DFT-r2SCAN predicts that NaGeSbO5 (C2/c, monoclinic) has a unit-cell volume (32 atoms) of 395.2 Å³ and a volume per atom of 12.35 Å³. DFT-HSE06 predicts that ZnLuGaSe2STe (P1, triclinic) has a unit-cell volume (7 atoms) of 194.6 Å³. BLYP predicts that PtCu (P4mm, tetragonal) has a unit-cell volume of 88.70 Å³, a number of formula units Z of 3 and a volume per atom of 14.78 Å³. DFT-PBEsol predicts that TaAl2 (Fddd) has a unit-cell volume (24 atoms) of 393.5 Å³. PET-MAD-S 1.6 (machine-learned potential) gives W2SO9 (P4/mmm, tetragonal) a unit-cell volume (12 atoms) of 148.7 Å³ and a volume per atom of 12.39 Å³. DFT-PBE predicts that PbBrF (P4/nmm) has a unit-cell volume (Z = 2) of 147.8 Å³. DFT-PBEsol predicts that Ba4Pt (P2/m) has a unit-cell volume (5 atoms) of 252.4 Å³. B1WC predicts that CsAuC2 (P4_2/mmc, tetragonal) has a unit-cell volume (8 atoms) of 235.0 Å³. DFT-PBE predicts that TeS3 (Im-3m, cubic) has a unit-cell volume of 168.1 Å³ and a number of atoms in the cell of 8. DFT-PBEsol predicts that Ge2Sb2S2Te3 (Cm, monoclinic) has a unit-cell volume (Z = 2) of 496.1 Å³. DFT-r2SCAN predicts that Ca3Rh2Ge3O12 (Ia-3d) has a unit-cell volume (Z = 8) of 1888 Å³. EAM (force field) gives AgPtPd2 (P4/mmm) a unit-cell volume of 60.04 Å³, a number of atoms in the cell of 4 and a volume per atom of 15.01 Å³. MACE-MPA-0 (machine-learned potential) gives Ba6Sr5CaMg4 (C2/m) a unit-cell volume (32 atoms) of 1537 Å³. DFT-r2SCAN gives Ba3Sr4O7 (Immm, orthorhombic) a unit-cell volume (Z = 2) of 531.4 Å³ and a volume per atom of 18.98 Å³. PET-MAD-S 1.6 (machine-learned potential) predicts that Sr2Zn3Ga4Sn (P-4m2, tetragonal) has a unit-cell volume (Z = 1) of 212.8 Å³ and a volume per atom of 21.28 Å³. DFT-r2SCAN predicts that RbCuF4 (P4/nmm, tetragonal) has a unit-cell volume (24 atoms) of 347.0 Å³. DFT-PBEsol gives Hf3SnO8 (I-42m) a unit-cell volume of 264.0 Å³ and a number of formula units Z of 2. HSEsol predicts that CsGaSe2-mC16 (C2/c) has a unit-cell volume of 537.3 Å³ and a number of atoms in the cell of 16. r2SCAN+rVV10 gives CdGaSnSb3 (Imm2) a unit-cell volume of 389.5 Å³, a number of formula units Z of 2 and a volume per atom of 32.46 Å³. r2SCAN+U gives Ni3TiO5 (P2_1/m, monoclinic) a unit-cell volume (36 atoms) of 370.4 Å³. DFT-r2SCAN predicts that VNiSn (P63/mmc) has a unit-cell volume of 91.14 Å³ and a number of formula units Z of 2. r2SCAN+SOC gives Hf2BAs (Cmcm, orthorhombic) a unit-cell volume of 260.3 Å³, a number of formula units Z of 4 and a volume per atom of 16.27 Å³. DFT-PBEsol gives HfTi3C2As2 (P3m1, trigonal) a unit-cell volume of 108.4 Å³, a number of atoms in the cell of 8 and a volume per atom of 13.55 Å³. DFT-PBEsol gives CdZn3Se4 (I-42m, tetragonal) a unit-cell volume of 379.9 Å³, a number of atoms in the cell of 16 and a volume per atom of 23.74 Å³.